Simulation summary

According to DFT (r2SCAN), PdNi2Ti3Ge3 (space group Amm2, #38) has a unit-cell volume of 257.6 Å³ and a number of atoms in the cell of 18.
At the DFT (r2SCAN) level, ZrK2Te3 (space group P21/c, #14) shows a unit-cell volume of 889.2 Å³ and a number of atoms in the cell of 24.